First-principles data

Formula; Space group; Case; Theory; Remark; Mean electron effective mass [electron masses]; expt.
Rb5HCl4; Immm; -; r²SCAN+rVV10; -; 0.78; -
C19H24Cl2N2O9; P1; -; r²SCAN+rVV10; -; 6.80; -
monoclinic Rb2CaSn2Se4; C2/m; -; r²SCAN+rVV10; -; 0.35; -
trigonal Rb2GdTbTe4; P-3m1; -; r²SCAN+rVV10; -; 0.59; -
hexagonal NaY3SiS7; P6_3; -; DFT (r2SCAN); -; 1.00; -
monoclinic AgFeF5; C2/c; -; r²SCAN+U; -; 3.00; -
orthorhombic Mg3BeSeTe3; Pmm2; -; PBEsol+D3; -; 0.21; -
cubic RhSbTe; P2_13; -; HSE06 with spin-orbit coupling where it matters, over all directions; -; 1.24; -
Ac2SiI2; P-3m1; -; LDA (VWN); doubtful: the gap is so narrow that the bands may be inverted; 0.25; -
rhombohedral YTl2InCl6; R3; -; hybrid DFT (HSE06); -; 1.55; -
tetragonal potassium trifluorochromate(II) (KCrF3); P4/mmm; -; r²SCAN+U; -; 2.30; -
orthorhombic KAsS3; Immm; -; DFT (r2SCAN); -; 0.85; -
monoclinic Rb2PdSeS; C2/m; -; DFT-LDA; doubtful; 0.66; -
LiIrS2; P3m1; -; DFT (PBEsol); -; 0.48; -
monoclinic CdPSeO2; C2/m; -; rVV10; -; 0.29; -
monoclinic Se2PtS6; C2/m; -; rev-vdW-DF2; doubtful; 0.44; -
orthorhombic BaSCl; Immm; -; r²SCAN+rVV10; -; 0.68; -
monoclinic MgCdHg2S4; Cm; -; DFT-LDA; -; 0.05; -
monoclinic Zn3PI2Br; Pm; -; r²SCAN+rVV10; -; 0.23; -
cubic Ba2LuFeO6; Fm-3m; -; DFT (PBEsol); not the ground state; 0.68; -
cubic Rb2KCrH6; Fm-3m; -; DFT (r2SCAN); -; 1.00; -
tetragonal Ga4BP5; I-4m2; -; DFT (PBEsol); -; 0.32; -
rhombohedral Rb4La3CeSe8; R-3m; -; r²SCAN+rVV10; -; 14.00; -
defect pyrochlore TlTaO3; -; -; DFT (PBEsol); -; 0.32; -
orthorhombic CaMg2ZnF8; Cmmm; -; DFT (r2SCAN); -; 0.57; -
C7H14N2O4; P-1; -; r²SCAN+rVV10; -; 6.30; -
rhombohedral KSr2O6I; R-3; -; DFT-LDA; -; 0.63; -
trigonal Cs2Mg2Si2O7; P-31m; -; DFT (r2SCAN); -; 0.40; -
tetragonal AgCuCdGeS4; I-4; -; r²SCAN+rVV10; -; 0.13; -
monoclinic Ag4Si2TeSSe4; Cm; 1 + 1 superlattice; DFT (PBEsol); -; 0.14; -
Ru2Si3; Pbcn; -; DFT (r2SCAN); -; 1.10; electron mass 3.9 m_e (orthorhombic, Hall mobility and Seebeck)
tetragonal Zn3BeTe4; I-42m; -; r²SCAN+rVV10; -; 0.28; -